First-principles data

K2VMo7S16 (P1, triclinic) | DFT (r2SCAN) | volume of the unit cell (26 atoms) 600.3 Å³ | volume per atom 23.09 Å³
HgBeP (P63/mmc, hexagonal) | DFT (r2SCAN) | volume of the conventional unit cell 107.6 Å³ | number of formula units Z 2
AgGaS2 (P3m1, trigonal) | optB86b-vdW | unit-cell volume (Z = 1) 75.37 Å³
In2C3N6 (R32) | DFT (r2SCAN) | unit-cell volume (hexagonal axes) 474.9 Å³ | number of atoms in the cell 33
CaPtSi (P21/c, monoclinic) | DFT-PBEsol | volume of the unit cell (12 atoms) 230.5 Å³
Li2HfN2 (P42/nmc, tetragonal) | DFT (r2SCAN) | unit cell volume (10 atoms) 114.5 Å³ | volume per atom 11.45 Å³
CoPt2Ni3 (P-3m1, trigonal) | DFT-PBEsol | cell volume 73.84 Å³ | number of atoms in the cell 6 | volume per atom 12.31 Å³
Ni3Al4 (C2/m) | DFT-PBEsol | unit-cell volume 196.3 Å³ | number of atoms in the cell 14
AsSb (P21/m, monoclinic) | rev-vdW-DF2 | cell volume (Z = 2) 115.7 Å³
Ti7V (P-6m2) | DFT-PBEsol | unit cell volume (Z = 1) 129.9 Å³
wurtzite-derived Mg2PN3 | PET-OMat-S (machine-learned potential) | cell volume 265.1 Å³ | number of atoms in the cell 24 | volume per atom 11.05 Å³
Sc2PdLi (Immm, orthorhombic) | DFT-PBEsol | unit cell volume (8 atoms) 142.9 Å³ | volume per atom 17.86 Å³
Cu5O8 (F-43m, cubic) | DFT (r2SCAN) (remark: doubtful) | volume of the conventional unit cell (52 atoms) 544.4 Å³
PtI2 (R-3) | HSE06+D3 | cell volume V (hexagonal axes) 1653 Å³ | number of formula units Z 18
TiNbSi3C5 (P3m1, trigonal) | hybrid DFT (HSE06) | volume of the unit cell 116.0 Å³ | number of formula units Z 1
LuBiAl2O6 (R3, rhombohedral) | MACE-MPA-0 (machine-learned potential) | unit cell volume (hexagonal axes) 330.6 Å³ | number of formula units Z 3
Ta2WMo3N4 (P4mm, tetragonal) | DFT-PBEsol | unit cell volume 112.5 Å³ | number of atoms in the cell 10 | volume per atom 11.25 Å³
SrCd2As2 (P-3m1, trigonal) | DFT-PBE | unit cell volume 132.7 Å³ | number of atoms in the cell 5 | volume per atom 26.54 Å³
Sr5GeAs2 (C2/c, monoclinic) | DFT (r2SCAN) | unit-cell volume 1073 Å³ | number of atoms in the cell 32
Sc3GaAl2P6 (C222, orthorhombic) | PET-OMAD-S (machine-learned potential) | cell volume (Z = 2) 472.3 Å³
HoNi4P2 (P42/mnm, tetragonal) | DFT-PBE | unit cell volume (Z = 2) 179.8 Å³
MoCoNi2Si5 (Imm2, orthorhombic) | SevenNet-0 (machine-learned potential) | cell volume V (18 atoms) 241.5 Å³
HfSiZr2O8 (I-42m, tetragonal) | MACE-MPA-0 (machine-learned potential) | unit cell volume (24 atoms) 264.7 Å³
Ti2InB2 (P63/mmc, hexagonal) | r2SCAN+rVV10 | unit-cell volume 128.0 Å³ | number of formula units Z 2
Hg2GePbP4 (I-4) | SevenNet-0 (machine-learned potential) | unit cell volume (16 atoms) 415.8 Å³
KFe2Se3 (Cmcm, orthorhombic) | DFT (r2SCAN) | cell volume V 625.4 Å³ | number of atoms in the cell 24
MgTiNb2 (P-3m1) | DFT (r2SCAN) | unit cell volume 1352 Å³ | number of formula units Z 18
SrIrIn (Pnma, orthorhombic) | DFT (r2SCAN) | unit cell volume (12 atoms) 285.3 Å³ | volume per atom 23.77 Å³
Sr4Ti5P2O9 (P4/mmm, tetragonal) | DFT (r2SCAN) | cell volume V (Z = 1) 273.8 Å³
Rb6SbPTe8 (Amm2, orthorhombic) | PET-OMat-S (machine-learned potential) | unit cell volume 1436 Å³ | number of atoms in the cell 32
SrCaFe2As3P (Pm, monoclinic) | DFT (r2SCAN) | volume of the conventional unit cell 164.4 Å³ | number of formula units Z 1
Pd3SnSe5 (R3, rhombohedral) | MACE-MPA-0 (machine-learned potential) | cell volume (hexagonal axes) 559.5 Å³ | number of atoms in the cell 27 | volume per atom 20.72 Å³